Computed values

formula & space group & system & method & remark & result \\
\hline
yttrium gallium sulfide Y$_{3}$GaS & Cmcm, No. 63 & - & r2SCAN+rVV10 & - & net magnetic moment 0.1 μB per atom \\
cesium potassium sodium antimonide CsKNaSb & P$\bar{3}$m1, No. 164 & - & r2SCAN+rVV10 & without LO-TO splitting & highest zone-center phonon frequency 148 cm⁻¹ \\
O$_{6}$Pr$_{6}$S$_{7}$Ti$_{2}$ & P2$_{1}$/m, No. 11 & - & DFT-r2SCAN & 4f levels left out & energy above hull 2 meV/atom; density 5.34 g/cm³ \\
Ba11Au12Bi12 & P6322 & - & DFT-r2SCAN & - & density 8.90 g/cm³; cohesive energy 3.45 eV/atom; states at Fermi level 0.10 per eV per atom \\
half-Heusler AuMgSn & - & (1 1 0)-oriented surface, terminated by AuMgSn over AuMgSn & DFT-r2SCAN & - & work function 4.4 eV \\
LiHg2BSe4 & I-4 & -1.5% biaxial strain in the (001) plane & PET-MAD-S 1.6 (machine-learned potential) & - & lowest optical phonon at the zone centre (negative if imaginary) 31.46 cm⁻¹ \\
hafnium zirconium nitride HfZr$_{3}$N$_{4}$ & Pm$\bar{3}$m, No. 221 & - & DFT-PBEsol & - & net magnetic moment 0.0 μB per atom \\
Hf$_{2}$Zr$_{7}$Rh$_{2}$ intermetallic & C2/m, No. 12 & - & DFT-r2SCAN & - & nearest neighbours (Hf–Rh) 2.63 Å; nearest neighbours (Zr–Rh) 2.75 Å; nearest neighbours (Zr–Zr) 2.84 Å \\
Zr$_{2}$RuRh intermetallic & Fm$\bar{3}$m, No. 225 & - & DFT-r2SCAN & - & elongation of the equilibrium shape 1; flatness of the equilibrium shape 1; mean surface energy of the equilibrium shape 1.761 J/m²; formation energy of a 5 nm particle -0.494 eV per atom; sphericity of the equilibrium shape 0.93 \\
Sr8Bi5Cl & I-4 & - & r2SCAN with spin–orbit coupling & - & valence spin splitting 0.00 meV; conduction spin splitting 0.00 meV; conduction spin splitting coefficient α 0.12 eV Å \\
manganese tantalum sulfide MnTa$_{4}$S$_{8}$ & P6$_{3}$/mmc, No. 194 & - & DFT-r2SCAN & - & states at the Fermi level 0.36 per eV per atom \\
lanthanum phosphide La$_{2}$P$_{3}$ & R$\bar{3}$m, No. 166 & - & DFT-r2SCAN & - & formation energy -1.4 eV per atom \\